First-principles data

[PBE] Li5Pt2 (Cmmm): unit cell volume = 200.3 Å³, number of atoms in the cell = 14
[r2SCAN+rVV10] ZrHg3Cd5 (P31m): unit cell volume = 194.7 Å³, number of atoms in the cell = 9, volume per atom = 21.63 Å³
[r²SCAN] YOs2B3 (Cmcm): cell volume = 273.1 Å³, number of atoms in the cell = 24
[r2SCAN+rVV10] Pb2HfTiO6 (I4mm): unit-cell volume = 263.8 Å³, number of formula units Z = 2
[r2SCAN+rVV10] NaY2Ru (Fm-3m): unit cell volume = 357.6 Å³, number of formula units Z = 4
[r2SCAN+U+rVV10] potassium manganate(VI) (K2MnO4) (C2/m): cell volume V (Z = 4) = 450.8 Å³
[PBEsol] Rb2PtF5 (P4/mmm): cell volume V = 156.2 Å³, number of formula units Z = 1
[r²SCAN] Sc3Co2IrSn3 (P-62m): volume of the conventional unit cell (9 atoms) = 166.0 Å³
[PBEsol] SrAuPdSi2 (I-4m2): cell volume V (10 atoms) = 186.7 Å³
[PBEsol] Pd2PtNi3 (R-3m): volume of the conventional unit cell (hexagonal axes) = 458.7 Å³, number of formula units Z = 6
[PBE] Sn2GeSi3N8 (Pm): cell volume V (14 atoms) = 180.6 Å³
[r²SCAN] Sc2TeSeH2 (P-6m2): cell volume = 91.60 Å³, number of formula units Z = 1
[r2SCAN+rVV10] HgSiTe3 (C2/m): conventional cell volume = 662.8 Å³, number of atoms in the cell = 20
[PBEsol] Mn4PdNi (Amm2): cell volume V = 132.4 Å³, number of atoms in the cell = 12, volume per atom = 11.03 Å³
[r²SCAN] KVWO6 (P212121): cell volume V = 533.2 Å³, number of atoms in the cell = 36
[r²SCAN] HgZn6Se7 (R3m): unit cell volume (hexagonal axes) = 992.3 Å³, number of atoms in the cell = 42, volume per atom = 23.63 Å³